Simulation summary

Task: estimate the HSE06 with spin–orbit coupling result for electrons in La2Hf2O5S2 (space group I4/mmm).
Answer: Seebeck coefficient at 900 K (doping 1e+18 per cm³) -570 μV/K, Seebeck coefficient at 900 K (doping 1e+19 per cm³) -372 μV/K and Seebeck coefficient at 900 K (doping 1e+20 per cm³) -175 μV/K

Task: estimate the HSE06 with spin–orbit coupling result for holes in half-Heusler YPdBi (space group F-43m).
Answer: Seebeck coefficient at 900 K (doping 1e+18 per cm³) -15 μV/K, Seebeck coefficient at 900 K (doping 1e+19 per cm³) 7 μV/K and Seebeck coefficient at 900 K (doping 1e+20 per cm³) 104 μV/K

Q: What does HSE06 with spin–orbit coupling give for electrons in NaAlO2 (space group Pna21)?
A: The Seebeck coefficient at 900 K (doping 1e+18 per cm³) is -530 μV/K, the Seebeck coefficient at 900 K (doping 1e+19 per cm³) is -333 μV/K and the Seebeck coefficient at 900 K (doping 1e+20 per cm³) is -152 μV/K.

Task: estimate the r2SCAN with spin–orbit coupling result for hole transport in monoclinic NbAlO<sub>4</sub> (remark: The holes are so heavy that they may hop rather than move in bands, which the calculation assumes).
Answer: Seebeck coefficient at 900 K (doping 1e+18 per cm³) 886 μV/K, Seebeck coefficient at 900 K (doping 1e+19 per cm³) 688 μV/K, Seebeck coefficient at 900 K (doping 1e+20 per cm³) 489 μV/K and Seebeck coefficient at 900 K (doping 1e+21 per cm³) 291 μV/K

Task: estimate the r2SCAN with spin–orbit coupling result for holes in BiAl2Se4 (space group P4/nnc).
Answer: Seebeck coefficient at 900 K (doping 1e+18 per cm³) 796 μV/K, Seebeck coefficient at 900 K (doping 1e+19 per cm³) 598 μV/K, Seebeck coefficient at 900 K (doping 1e+20 per cm³) 400 μV/K and Seebeck coefficient at 900 K (doping 1e+21 per cm³) 199 μV/K

Q: What does HSE06 with spin–orbit coupling give for conduction electrons in tetragonal AgBaTeF (space group No. 129)?
A: The Seebeck coefficient at 900 K (doping 1e+18 per cm³) is -509 μV/K, the Seebeck coefficient at 900 K (doping 1e+19 per cm³) is -316 μV/K, the Seebeck coefficient at 900 K (doping 1e+20 per cm³) is -160 μV/K and the Seebeck coefficient at 900 K (doping 1e+21 per cm³) is -96 μV/K.

Q: What does r2SCAN with spin–orbit coupling give for electrons in CaCuTeF (space group P4/nmm)?
A: The Seebeck coefficient at 900 K (doping 1e+18 per cm³) is -826 μV/K, the Seebeck coefficient at 900 K (doping 1e+19 per cm³) is -627 μV/K, the Seebeck coefficient at 900 K (doping 1e+20 per cm³) is -430 μV/K and the Seebeck coefficient at 900 K (doping 1e+21 per cm³) is -237 μV/K.

Task: estimate the r2SCAN with spin–orbit coupling result for conduction electrons in NASICON-type AgZr<sub>2</sub>P<sub>3</sub>O<sub>12</sub> (remark: The electrons are so heavy that they may hop rather than move in bands, which the calculation assumes).
Answer: Seebeck coefficient at 900 K (doping 1e+18 per cm³) -827 μV/K, Seebeck coefficient at 900 K (doping 1e+19 per cm³) -629 μV/K, Seebeck coefficient at 900 K (doping 1e+20 per cm³) -431 μV/K and Seebeck coefficient at 900 K (doping 1e+21 per cm³) -237 μV/K